Calculated properties

Formula	Symmetry	Theory	Remark	Result
K4HgMo3O12	#15	r²SCAN	-	formation energy -2.06 eV/atom
La4SiO2	#63	r²SCAN	-	elastic constant (C44) 42.7 GPa; elastic constant (C55) 46.8 GPa; elastic constant (C66) 48.4 GPa
Sr2RhZn5	#107	r²SCAN	-	states at the Fermi level 0.57 per eV per atom
NiPdZnAl	#99	r²SCAN	-	elastic constant (C11) 196 GPa; elastic constant (C12) 154 GPa; elastic constant (C13) 156 GPa; elastic constant (C33) 184 GPa; elastic constant (C44) 103 GPa; elastic constant (C66) 97.1 GPa
K2CeCdO4	#10	r²SCAN	-	volume 16.1 Å³/atom
EuRu2Si2	#139	r²SCAN	-	highest phonon frequency 405 cm-1; mean phonon frequency 229 cm-1; Debye temperature of the mean phonon frequency 438 K; widest phonon gap 89 cm-1; zero point energy 42.5 meV/atom; isochoric specific heat at 298 K 0.270 J/(g K)
SnVO4	#2	r2SCAN+U	-	volume 10.8 Å³/atom
RuY/amorphous Al2O3	-	r²SCAN	a learned potential made the glass; this method failed a lab check: effective work function on HfO₂	effective work function 3.297 eV